DFT results

- ZnHg4S2Se3 (No. 44): Stillinger-Weber (force field) conventional cell volume 515.1 Å³, number of formula units Z 2
- UIrPtSi2 (P4/nmm): r2SCAN meta-GGA conventional cell volume 170.2 Å³, number of formula units Z 2
- SnPd2Ba (No. 194): r2SCAN meta-GGA conventional cell volume (Z = 2) 208.1 Å³
- Ni2Ir2SiGe3 (No. 6): DFT (PBE) conventional cell volume 116.9 Å³, number of formula units Z 1
- Hf2TiVO8 (Cm): DFT (PBEsol) conventional cell volume (Z = 2) 311.3 Å³
- SnIrScMg (No. 216): r2SCAN meta-GGA conventional cell volume (Z = 4) 283.0 Å³
- YNaSeTe (No. 160): DFT (PBE) conventional cell volume (hexagonal axes) 347.1 Å³, number of formula units Z 3
- Sb2SeTe2 (No. 8): PET-MAD-S 1.6+D3(BJ) (machine-learned potential) conventional cell volume 621.7 Å³, number of formula units Z 4
- InCu4Mg (No. 216): r2SCAN meta-GGA conventional cell volume (Z = 4) 341.0 Å³, volume per atom 14.21 Å³
- Ni3Pt (No. 166): PET-OMat-S (machine-learned potential) conventional cell volume (hexagonal axes, 12 atoms) 147.6 Å³
- orthorhombic GeS: r2SCAN+D4 conventional cell volume (8 atoms) 168.2 Å³
- AgCuZnSiTe4 (I-4): DFT-LDA conventional cell volume (Z = 2) 433.7 Å³
- Na2InCrO4 (C2/m): DFT (PBE) conventional cell volume 187.9 Å³, number of atoms in the cell 16
- YCu4Al8 (I4/mmm): r2SCAN meta-GGA conventional cell volume (Z = 2) 389.0 Å³, volume per atom 14.96 Å³
- monoclinic TaLaO4: r2SCAN meta-GGA conventional cell volume 327.8 Å³, number of atoms in the cell 24, volume per atom 13.66 Å³
- Al2AsSb (P-4m2): SCAN conventional cell volume 103.9 Å³, number of formula units Z 1, volume per atom 25.97 Å³